## half-Heusler MgPtSb
PBEsol + SOC results
temperature coefficient of resistivity at room temperature: 0.35 % per K
volume resistivity at 77 K: 2.4 μΩ·cm
resistivity of a 8 nm nanowire along the most favorable of the three axes at room temperature: 25 μΩ·cm
current-weighted carrier mean free path ℓ (300 K): 10 nm
Drude scattering time τ at room temperature: 12 fs
electronic part of the thermal conductivity at room temperature derived from the electrical resistivity via the W–F law: 57 W/m-K